Calculated properties

Cu1 Ni1 O5 S1 in C2/m by r2SCAN+U -> magnetic moment 0.00 μB per formula unit
Zn₃(AsO₄)₂ (trizinc diarsenate) in Cmce by r2SCAN+rVV10 -> magnetic moment 0.00 μB per formula unit